DFT results

| Crystal | Space group | Theory | Remark | Result |
|---|---|---|---|---|
| W2Nb2C3 | I4/mmm | PET-OMat-S (machine-learned potential) | - | cell volume (Z = 2) 170.6 Å³; volume per atom 12.19 Å³ |
| ZnTe | F-43m | r2SCAN+rVV10 | - | cell volume (8 atoms) 225.0 Å³ |
| 1T-GeTe₂ | - | r2SCAN+rVV10 | - | cell volume (3 atoms) 85.05 Å³ |
| NaZnBi₆ | R3m, rhombohedral | r2SCAN+rVV10 | - | cell volume (hexagonal axes) 1548 Å³; number of formula units Z 6 |
| CO₂ | P4₂/mnm, tetragonal | PBEsol | - | cell volume (6 atoms) 54.39 Å³ |
| Ca2RhNbO6 | P21/c | r2SCAN | - | cell volume (Z = 2) 234.0 Å³ |
| Ga₃Sc₂InN₆ | P3m1, trigonal | PBE | - | cell volume 130.8 Å³; number of atoms in the cell 12 |
| Pt₂GeNi | Pmn2₁, orthorhombic | PET-OMat-S (machine-learned potential) | - | cell volume 121.8 Å³; number of formula units Z 2 |
| ordered Al₁.₅Ga₂.₅C₃ | Pm, monoclinic | r2SCAN | doubtful: two programs disagree under PBEsol | cell volume (14 atoms) 167.6 Å³; volume per atom 11.97 Å³ |
| LiPb₂O₆I | Fm3̄m, cubic | PBE | - | cell volume (40 atoms) 528.9 Å³ |
| NiZnAsBr | P3̄m1, trigonal | r2SCAN+rVV10 | - | cell volume 1468 Å³; number of formula units Z 20 |
| USbTe | P4/nmm, tetragonal | r2SCAN | - | cell volume 175.5 Å³; number of formula units Z 2 |
| Ag7Cu3 | C2/m | HSE06 | - | cell volume (Z = 2) 321.3 Å³; volume per atom 16.06 Å³ |
| Li₃HF₂ | Immm, orthorhombic | r2SCAN | - | cell volume 96.17 Å³; number of atoms in the cell 12 |
| YSc₂AlN₄ | C2/m, monoclinic | r2SCAN | - | cell volume (16 atoms) 185.4 Å³; volume per atom 11.59 Å³ |
| BaFe₂Se₃ | Cmcm, orthorhombic | LDA | - | cell volume 494.1 Å³; number of formula units Z 4; volume per atom 20.59 Å³ |